DFT results

Bi$_{3}$Pd$_{4}$MgSr$_{2}$ (P$\bar{4}$m2) | r2SCAN+rVV10 | bandwidth of hyperbolic dispersion: 0.00 eV | average interband contribution to Im(ε) in the 800–2500 nm range: 29
Al$_{4}$Ag$_{8}$Ba (I4/mmm) | r²SCAN | bandwidth of hyperbolic dispersion: 0.00 eV | average interband contribution to Im(ε) in the 800–2500 nm range: 36
ScZn4Ga2 (Cmmm) | r²SCAN | bandwidth of hyperbolic dispersion: 0.00 eV | average interband contribution to Im(ε) in the 800–2500 nm range: 37
Al$_{4}$Zn$_{2}$Sr$_{3}$ (C2/m) | r²SCAN | bandwidth of hyperbolic dispersion: 0.00 eV | average interband contribution to Im(ε) in the 800–2500 nm range: 30
BaAg2Cl6 (Immm) | r2SCAN+rVV10 | bandwidth of hyperbolic dispersion: 0.35 eV | average interband contribution to Im(ε) in the 800–2500 nm range: 3.3
Al$_{2}$Ra$_{3}$Ge$_{2}$ (Immm) | r²SCAN | bandwidth of hyperbolic dispersion: 0.24 eV | average interband contribution to Im(ε) in the 800–2500 nm range: 10
Ni4In2N (I4/mmm) | r²SCAN | bandwidth of hyperbolic dispersion: 0.00 eV | average interband contribution to Im(ε) in the 800–2500 nm range: 31
LaZrNi2 (P4/mmm) | r²SCAN | bandwidth of hyperbolic dispersion: 0.00 eV | average interband contribution to Im(ε) in the 800–2500 nm range: 31
C$_{18}$H$_{12}$AuS$_{12}$ (P$\bar{1}$) | r2SCAN+rVV10 | bandwidth of hyperbolic dispersion: 0.40 eV | average interband contribution to Im(ε) in the 800–2500 nm range: 2.4
Mg4NiIrIn2 (P-6m2) | r²SCAN | bandwidth of hyperbolic dispersion: 0.00 eV | average interband contribution to Im(ε) in the 800–2500 nm range: 23
Au$_{4}$Ag$_{2}$MgSr (R$\bar{3}$m) | r²SCAN | bandwidth of hyperbolic dispersion: 0.00 eV | average interband contribution to Im(ε) in the 800–2500 nm range: 39
In$_{3}$La (P6$_{3}$/mmc) | r²SCAN | bandwidth of hyperbolic dispersion: 0.00 eV | average interband contribution to Im(ε) in the 800–2500 nm range: 63
La2Pd4GeSi3 (P-4m2) | r²SCAN | bandwidth of hyperbolic dispersion: 0.00 eV | average interband contribution to Im(ε) in the 800–2500 nm range: 33
AlIr$_{3}$Ca$_{2}$Si$_{4}$ (P$\bar{4}$m2) | r²SCAN | bandwidth of hyperbolic dispersion: 0.00 eV | average interband contribution to Im(ε) in the 800–2500 nm range: 39
Pd$_{2}$BaGe$_{2}$ (P4/nmm) | r²SCAN | bandwidth of hyperbolic dispersion: 0.00 eV | average interband contribution to Im(ε) in the 800–2500 nm range: 36
Sm-type thulium | r²SCAN | bandwidth of hyperbolic dispersion: 0.08 eV | average interband contribution to Im(ε) in the 800–2500 nm range: 29
Al$_{2}$Pt$_{7}$CaBa$_{2}$ (R$\bar{3}$m) | r²SCAN | bandwidth of hyperbolic dispersion: 0.00 eV | average interband contribution to Im(ε) in the 800–2500 nm range: 42
Mg4Pd5Al (P4/mmm) | r²SCAN | bandwidth of hyperbolic dispersion: 0.00 eV | average interband contribution to Im(ε) in the 800–2500 nm range: 25
Zn$_{6}$Au$_{2}$Pd (C2/m) | r²SCAN | bandwidth of hyperbolic dispersion: 0.00 eV | average interband contribution to Im(ε) in the 800–2500 nm range: 34
Ca2Pd4Ga3 (Cmce) | r²SCAN | bandwidth of hyperbolic dispersion: 0.00 eV | average interband contribution to Im(ε) in the 800–2500 nm range: 47
La4Ir2Ag5 (P2/m) | r²SCAN | bandwidth of hyperbolic dispersion: 0.00 eV | average interband contribution to Im(ε) in the 800–2500 nm range: 39
Sn$_{2}$GaSr (C2/c) | r²SCAN | bandwidth of hyperbolic dispersion: 0.00 eV | average interband contribution to Im(ε) in the 800–2500 nm range: 34
ZnRhNb$_{2}$ (P4/mmm) | r²SCAN | bandwidth of hyperbolic dispersion: 0.00 eV | average interband contribution to Im(ε) in the 800–2500 nm range: 54
Mo$_{4}$W$_{3}$V$_{4}$ (C2/m) | r²SCAN | bandwidth of hyperbolic dispersion: 0.00 eV | average interband contribution to Im(ε) in the 800–2500 nm range: 46